DFT results

Crystal; Space group; Functional; Remark; Result
Ni3SnO5; Pc; r²SCAN+U+rVV10; -; density 6.76 g/cm³
melt-quenched amorphous Sn0.75In0.16Zn0.09O1.83; -; r²SCAN+rVV10; a learned potential made the glass; "density 6.572 g/cm³; Young's modulus 128 GPa; mean coordination of the cations 5.73; mean bond length 2.078 Å; formation energy -1.74 eV/atom"
As6 Mo2 Sn1 Sr1; P-1; r²SCAN; -; "density 6.08 g/cm³; energy above competing phases 73 meV/atom; cohesive energy 3.74 eV/atom; states at Fermi level 0.23 per eV per atom"
Bi2 In2 Sr1; P6_3/mmc; r²SCAN+rVV10; -; "density 6.87 g/cm³; energy above competing phases -15 meV/atom; cohesive energy 2.94 eV/atom; states at Fermi level 0.03 per eV per atom"
Al1 Ga1 In1 P3; P3m1; r²SCAN; -; "density 3.816 g/cm³; mean distance to the nearest neighbour 2.388 Å; lattice constant a 3.964 Å; lattice constant c 9.734 Å; mean distance from the P site to its 4 nearest neighbours 2.431 Å"
Ba1 Ge1 Os2 Sc3; P4/nmm; r²SCAN; -; "density 7.87 g/cm³; energy above competing phases 29 meV/atom; cohesive energy 5.47 eV/atom; states at Fermi level 0.55 per eV per atom"
Cu3 O5 Zr1; P-1; r²SCAN; -; "density 5.91 g/cm³; energy above competing phases 204 meV/atom; cohesive energy 5.07 eV/atom"
Zr3CoC3; Pmmm; GGA-PBEsol; -; "density 6.84 g/cm³; energy above competing phases 70 meV/atom; states at Fermi level 0.34 per eV per atom"